Simulation summary

According to revPBE, RbCoPBr [Cc] has a unit cell volume of 510.0 Å³, a number of formula units Z of 4 and a volume per atom of 31.87 Å³.

At the SG4 level, Sc2InTe [P63/mmc] shows a cell volume of 195.6 Å³, a number of formula units Z of 2 and a volume per atom of 24.45 Å³.

At the BLYP level, Mg3CdO4 [Pm-3m] shows a volume of the unit cell of 91.17 Å³ and a number of formula units Z of 1.

According to PBE+D3(BJ), W3S5Se [Cm] has a unit cell volume (Z = 2) of 319.9 Å³.

According to r²SCAN, NaMoRe2O6 [P-1] has a unit cell volume of 469.6 Å³ and a number of atoms in the cell of 40.

At the HSE06 level, KInCl2 [R-3m] shows a unit cell volume (hexagonal axes, Z = 3) of 504.7 Å³.

According to PET-MAD-S 1.6 (machine-learned potential), CdHgAsF [R3m] has a unit cell volume (hexagonal axes, Z = 3) of 302.5 Å³.

According to PET-MAD-S 1.6 (machine-learned potential), indium nitride has a volume of the unit cell of 62.18 Å³ and a number of atoms in the cell of 4.

At the rVV10 level, V2Sn3Se10 [P-3m1] shows a cell volume V of 369.8 Å³ and a number of atoms in the cell of 15.

At the LDA level, LiAg2 [P2/m] shows a cell volume V of 90.02 Å³ and a number of atoms in the cell of 6.

At the LDA level, Ge2STe [Pmc21] shows a volume of the unit cell (8 atoms) of 183.6 Å³.

According to r²SCAN, OsP4H4 [C2/m] has a unit-cell volume of 212.8 Å³ and a number of atoms in the cell of 18.

According to PET-OMat-S (machine-learned potential), Mg3Zn2S2Te3 [Imm2] has a unit-cell volume of 557.6 Å³, a number of atoms in the cell of 20 and a volume per atom of 27.88 Å³.

At the r²SCAN level, Hf3ZrO8 [Amm2] shows a conventional cell volume (24 atoms) of 267.5 Å³.

At the r2SCAN+rVV10 level, K2CuTaS4 [Fddd] shows a cell volume of 1642 Å³ and a number of formula units Z of 8.

According to vdW-DF3-opt1, ScNi4In [Cmmm] has a unit-cell volume (12 atoms) of 169.3 Å³ and a volume per atom of 14.11 Å³.